r2SCAN+rVV10 gives Ca<sub>3</sub>Bi<sub>2</sub>Sb (P6<sub>3</sub>/mcm) a unit cell volume of 402.2 Å³, a number of formula units Z of 2 and a volume per atom of 33.52 Å³. r2SCAN predicts that Mn<sub>8</sub>Si (Cmcm) has a unit cell volume (Z = 4) of 463.0 Å³ and a volume per atom of 12.86 Å³. PBEsol gives Mn<sub>3</sub>IrN (Pm-3m) (remark: doubtful) a unit cell volume of 51.18 Å³, a number of formula units Z of 1 and a volume per atom of 10.24 Å³. r2SCAN predicts that Zr2VH6 (I4/mmm) has a unit cell volume (Z = 2) of 149.9 Å³ and a volume per atom of 8.330 Å³. MS-PBEl predicts that TiV<sub>2</sub>Rh<sub>9</sub> (P-3m1) has a unit cell volume (Z = 1) of 163.0 Å³. PBE+U gives AgVW<sub>2</sub>O<sub>8</sub> (C2/c) a unit cell volume of 593.3 Å³ and a number of atoms in the cell of 48. LDA gives LiGaSe2 (I-42d) a unit cell volume (16 atoms) of 357.1 Å³. LDA gives Al1 Be2 Ga1 N6 Si2 (P1) a unit cell volume (12 atoms) of 108.9 Å³. SevenNet-0 (machine-learned potential) predicts that Nb<sub>8</sub>Ag (I4/mmm) has a unit cell volume (18 atoms) of 331.6 Å³ and a volume per atom of 18.42 Å³. r2SCAN predicts that Pb<sub>2</sub>Sn<sub>2</sub>N<sub>3</sub>F<sub>3</sub> (Pmmm) has a unit cell volume (10 atoms) of 146.4 Å³. r2SCAN gives In<sub>2</sub>Al<sub>2</sub>NAs<sub>3</sub> (P-4m2) a unit cell volume (Z = 1) of 176.2 Å³. PBEsol gives BeHg<sub>5</sub>Te<sub>6</sub> (Cm) a unit cell volume of 768.0 Å³ and a number of formula units Z of 2. r2SCAN predicts that RbIn(CO<sub>3</sub>)<sub>2</sub> (R-3) has a unit cell volume (hexagonal axes) of 423.6 Å³ and a number of atoms in the cell of 30. PET-OMAD-S (machine-learned potential) predicts that SiSn (P6<sub>3</sub>mc) has a unit cell volume (4 atoms) of 107.5 Å³. r2SCAN+U gives WP<sub>2</sub>O<sub>7</sub> (P2<sub>1</sub>) a unit cell volume (Z = 2) of 277.2 Å³. MACE-MPA-0 (machine-learned potential) gives fct CoPt a unit cell volume (2 atoms) of 27.05 Å³.